Computed values

| formula | space group | case | method | remark | result |
|---|---|---|---|---|---|
| AgAlTe2 | I-42d | -1.6% biaxial strain in the (110) plane | r2SCAN | - | softest optical mode frequency at q = 0 (negative if unstable) 29.13 cm-1; direction-averaged optical dielectric constant 7.597; orientationally averaged refractive index in the long-wavelength limit 2.756 |
| SrHgO2 | P63/mmc | - | PBEsol | - | softest optical mode frequency at q = 0 (negative if unstable) 23.07 cm-1; direction-averaged optical dielectric constant 3.820; orientationally averaged refractive index in the long-wavelength limit 1.954; refractive index difference ne − no 0.289 |
| Cu2ZnSiS2Se2 | Fmm2 | -1% biaxial strain in the (001) plane | r2SCAN | - | softest optical mode frequency at q = 0 (negative if unstable) 72.33 cm-1 |
| Sc3SeS2 | Immm | - | r2SCAN | - | softest optical mode frequency at q = 0 (negative if unstable) 54.01 cm-1 |
| tetragonal ordered Sn0.1Si0.9 | I-4, #82 | - | PET-OMAD-S (machine-learned potential) | - | softest optical mode frequency at q = 0 (negative if unstable) 111.7 cm-1; mean κ_lat (T = 300 K) 22.79 W/(m K); phonon thermal conductivity perpendicular to the c-axis at 300 K 23.34 W/(m K); c-axis lattice thermal conductivity at 300 K 21.71 W/(m K); mean κ_lat of the monoisotopic crystal at T = 300 K 23.94 W/(m K) |
| trigonal AsB3PSb | P3m1, #156 | at p = 4 GPa | N12 | - | softest optical mode frequency at q = 0 (negative if unstable) 104.1 cm-1 |
| orthorhombic InNO2Zn2 | Cmc21, #36 | - | MACE-MPA-0 (machine-learned potential) | - | softest optical mode frequency at q = 0 (negative if unstable) 81.00 cm-1 |
| orthorhombic La2Ir2Ni intermetallic | Immm, #71 | (001)-plane biaxial strain: +3% | PBEsol | - | softest optical mode frequency at q = 0 (negative if unstable) 65.89 cm-1 |
| Ru2Ga2Ge | P-3m1 | - | MACE-MPA-0 (machine-learned potential) | - | softest optical mode frequency at q = 0 (negative if unstable) 96.67 cm-1 |
| tetragonal PtNi2Al intermetallic | I-4m2, #119 | - | r2SCAN | doubtful | softest optical mode frequency at q = 0 (negative if unstable) -223.3 cm-1 |
| tetragonal calcium palladium nickel phosphide (CaPdNiP2) | I-4m2, #119 | uniaxial strain ∥ [001]: +1.2% | PET-OMat-S (machine-learned potential) | - | softest optical mode frequency at q = 0 (negative if unstable) 87.51 cm-1 |
| tetragonal nickel boride (Ni2B) | I4/mcm, #140 | at p = 8 GPa | r2SCAN | - | softest optical mode frequency at q = 0 (negative if unstable) 172.0 cm-1 |
| tetragonal silver gallium telluride (AgGaTe2) | I-42d, #122 | - | PET-OMAD-S+D3(BJ) (machine-learned potential) | - | softest optical mode frequency at q = 0 (negative if unstable) 27.57 cm-1 |
| monoclinic scandium bismuth oxide (ScBiO3) | Cc, #9 | (001)-plane biaxial strain: -1.5% | PBEsol | - | softest optical mode frequency at q = 0 (negative if unstable) 12.10 cm-1 |
| orthorhombic MnNiIrPt intermetallic | Pmmm, #47 | at the lattice parameters of VNiIrPt | r2SCAN | - | softest optical mode frequency at q = 0 (negative if unstable) 116.3 cm-1 |
| rhombohedral AsHgInSe | R3m, #160 | - | r2SCAN | - | softest optical mode frequency at q = 0 (negative if unstable) 26.02 cm-1; reflectance at 589 nm 37.45 %; refractive index at 589 nm 3.740; 589 nm extinction coefficient 1.204; refractive index at 193 nm 1.862; 193 nm extinction coefficient 1.871 |